Calculated properties

| compound | symmetry | functional | result |
|---|---|---|---|
| Ga2(HPO3)3 | P6_3/m | r²SCAN | mean Bader charge on gallium atoms 2.13 e; mean Bader charge on hydrogen atoms -0.58 e; mean Bader charge on phosphorus atoms 3.70 e; mean Bader charge on oxygen atoms -1.51 e |
| CaWB3 | P2_1/m | r²SCAN | mean Bader charge on calcium atoms 1.23 e; mean Bader charge on tungsten atoms 0.85 e; mean Bader charge on boron atoms -0.69 e |
| Rb2LiPuF6 | Fm-3m | r2SCAN+U | mean Bader charge on rubidium atoms 0.90 e; mean Bader charge on lithium atoms 0.93 e; mean Bader charge on plutonium atoms 2.24 e; mean Bader charge on fluorine atoms -0.83 e |
| GdRh3B2 | P6/mmm | r²SCAN | mean Bader charge on gadolinium atoms 1.52 e; mean Bader charge on rhodium atoms -0.45 e; mean Bader charge on boron atoms -0.09 e |
| V3Ru3Rh2 | Pmmm | r²SCAN | mean Bader charge on vanadium atoms 1.12 e; mean Bader charge on ruthenium atoms -0.53 e; mean Bader charge on rhodium atoms -0.89 e |
| BiScRuO6 | P-31c | r²SCAN | mean Bader charge on bismuth atoms 2.25 e; mean Bader charge on scandium atoms 2.10 e; mean Bader charge on ruthenium atoms 2.15 e; mean Bader charge on oxygen atoms -1.08 e |
| VAuGa | P2_1/m | r²SCAN | mean Bader charge on vanadium atoms 0.82 e; mean Bader charge on gold atoms -1.00 e; mean Bader charge on gallium atoms 0.19 e |
| Sr3Ag2Sn4 | C2/m | r²SCAN | mean Bader charge on strontium atoms 1.37 e; mean Bader charge on silver atoms -0.54 e; mean Bader charge on tin atoms -0.76 e |